DFT results

The (01-15) surface of BaNi2(PO4)2 (space group R-3) (ending in O over O) was studied in r2SCAN+U, where its atom-projected moment m of the Ni atoms closest to the surface equals 1.63 μB.

Within r2SCAN+U, a (001)-oriented surface of tetragonal Sr₂MnMoO₆ (strontium manganese molybdenum oxide) (space group I4/m, #87) (terminated by a half layer of Sr, with O beneath) is found to have an atom-projected moment m of the Mo atoms closest to the surface of 0.48 μB and an atom-projected moment m of the Mn atoms closest to the surface of 3.13 μB.

Within DFT (r2SCAN), the (101) surface of Ba2Cu3O4Cl2 (space group I4/mmm) (ending in half a plane of Cu over Ba) is found to have an atom-projected moment m of the Cu atoms closest to the surface of 0.05 μB.

Within DFT (r2SCAN), the (100) surface of Ti4Cu2O (space group Fd-3m) (ending in half a plane of Ti2O2 over 2 Cu) is found to have an atom-projected moment m of the Ti atoms closest to the surface of 1.13 μB.

The (0001) surface of ZnCoF6 (space group R-3) (ending in half a plane of Zn over 3 F) was studied in r2SCAN+U, where its atom-projected moment m of the Co atoms closest to the surface equals 0.78 μB.

Within DFT (r2SCAN), a (011)-oriented surface of orthorhombic Ce₃B₂N₄ (space group Immm, #71) (terminated by a half layer of Ce, with N beneath) is found to have an atom-projected moment m of the Ce atoms closest to the surface of 0.87 μB.

Within DFT (r2SCAN), the (0001) surface of FeMoN2 (space group P63/mmc) (ending in half a plane of Fe over N) is found to have an atom-projected moment m of the Fe atoms closest to the surface of 3.10 μB.

Within DFT (r2SCAN), a (101)-oriented surface of tetragonal GdAg₂Si₂ (gadolinium silver silicide) (space group I4/mmm, #139) (terminated by a half layer of Gd, with Ag beneath) is found to have an atom-projected moment m of the Gd atoms closest to the surface of 7.11 μB.

Within r2SCAN+U, a (011̄2)-oriented surface of rhombohedral NiPtF₆ (nickel platinum fluoride) (space group R3̄, #148) (terminated by a half layer of F, with 2 F and NiPt beneath) is found to have an atom-projected moment m of the Ni atoms closest to the surface of 1.72 μB.

The (10-10) surface of Ba3Cr2WO9 (space group P63/mmc) (ending in 2 O over Ba2Cr2O2) was studied in r2SCAN+U, where its atom-projected moment m of the Cr atoms closest to the surface equals 2.22 μB.

Within DFT (r2SCAN), a (101̄0)-oriented surface of hexagonal Zr₅MnSb₃ (zirconium manganese antimonide) (space group P6̄2m, #189) (Sb-terminated, with Sb and 2 Zr beneath) is found to have an atom-projected moment m of the Mn atoms closest to the surface of 3.15 μB.

Within r2SCAN+U, a (110)-oriented surface of orthorhombic Rb₂NaCoF₆ (rubidium sodium cobalt fluoride) (space group Immm, #71) (terminated by a half layer of Rb, with F beneath) is found to have an atom-projected moment m of the Co atoms closest to the surface of 3.11 μB.